W2Be in I4/mcm, no. 140
functional: r²SCAN
magnetic moment: 0.0 μB/atom

lanthanum oxycyanamide (La2O2(CN2)) in P-3m1, no. 164, absolute temperature 300 K
functional: r²SCAN
median vg of heat-carrying phonons along the direction of lowest κ: 2.1 km/s
κ-weighted median phonon lifetime for transport along the least conductive direction: 11 ps

TaNbRu4Co2 in P4/mmm, no. 123, V_Ta^× defect, 32-atom host supercell, chemical potentials taken from the elemental phases
functional: MACE-MPA-0 (machine-learned potential)
defect formation enthalpy ΔHf: 3.8 eV

CoNi5 in Cmmm, no. 65
functional: r2SCAN+rVV10
magnetic moment: 0.9 μB/atom

LiLa2AuO2Se2 in P-4m2, no. 115, biaxial ε∥ = +0.8%, (001) plane
functional: GGA-PBEsol
remark: doubtful
average high-frequency dielectric constant: 7.921
orientationally averaged refractive index in the long-wavelength limit: 2.814

Cr in Pm-3n, Pb substituting for Cr (14-fold site), 1 in 32
functional: rev-vdW-DF2
mean density of states in a window of roughly ±0.4 eV centred on EF: 0.926 states/eV per atom

calcium dioxide (CaO2) in Pna2_1, no. 33
functional: r²SCAN
electron polaron coupling constant α: 5.02
electron polaron stabilization energy: 311 meV
effective LO phonon energy ħω_LO: 57 meV

TaRu7 in P-6m2, no. 187, 99Ru nuclear gamma resonance (NGR) spectrum
functional: r²SCAN
average isomer shift relative to Ru metal: 0.02 mm/s

LaDy3S6 in P2_1/m, no. 11
functional: r²SCAN
constant-volume specific heat capacity at 298 K: 0.283 J/(g K)

LaLuB2O6 in P-1
functional: an estimate of Ce³⁺'s light (r2SCAN+U ΔSCF and a learned potential's force constants, scaled to measurement)
est. Ce(III) 5d-to-4f transition energy in emission: 3.17 eV

Bi2In2STe5 in R3m, no. 160
functional: r2SCAN+rVV10
frequency of the lowest Γ-point optical mode (negative values denote imaginary frequencies): 14.88 cm-1

YScS3 in Pnma, no. 62
functional: r²SCAN
single-axis rms displacement u_rms (Y, 298 K): 0.102 angstrom
single-axis rms displacement u_rms (Sc, 298 K): 0.087 angstrom
single-axis rms displacement u_rms (S, 298 K): 0.097 angstrom